Calculated properties

At the DFT-r2SCAN level, AuRu2CoLa6 [R3] shows a first-neighbor distance r(La–Co) of 2.71 Å, a first-neighbor distance r(La–Ru) of 2.86 Å and a first-neighbor distance r(La–Au) of 3.05 Å.
According to r2SCAN+rVV10, C10H12Br2O4 [P21/c] has a first-neighbor distance r(C–H) of 1.08 Å, a first-neighbor distance r(C–O) of 1.22 Å and a first-neighbor distance r(C–Br) of 1.97 Å.
At the DFT-r2SCAN level, AlLa12Si5 [Immm] shows a minimum Si–Si interatomic distance of 2.37 Å, a first-neighbor distance r(La–Si) of 3.07 Å and a first-neighbor distance r(La–Al) of 3.44 Å.
According to r2SCAN+rVV10, InAgTeSe [Cc] has a first-neighbor distance r(In–Se) of 2.61 Å, a first-neighbor distance r(Ag–Se) of 2.63 Å and a first-neighbor distance r(Ag–Te) of 2.77 Å.
At the r2SCAN+rVV10 level, PtRb2I2Cl4 [I4/mmm] shows a first-neighbor distance r(Pt–Cl) of 2.34 Å, a first-neighbor distance r(Pt–I) of 2.68 Å and a first-neighbor distance r(Rb–Cl) of 3.61 Å.
According to r2SCAN+rVV10, ScCe3Rb4Te8 [R-3m] has a first-neighbor distance r(Sc–Te) of 3.02 Å, a first-neighbor distance r(Ce–Te) of 3.19 Å and a first-neighbor distance r(Rb–Te) of 3.59 Å.
At the DFT-r2SCAN level, LaZn2Ge2 [I4/mmm] shows a minimum Zn–Zn interatomic distance of 2.42 Å, a first-neighbor distance r(Zn–Ge) of 2.58 Å and a first-neighbor distance r(La–Ge) of 3.35 Å.
According to DFT-r2SCAN, TlPd6Sc [P4/mmm] has a minimum Pd–Pd interatomic distance of 2.80 Å, a first-neighbor distance r(Sc–Pd) of 2.80 Å and a first-neighbor distance r(Pd–Tl) of 2.85 Å.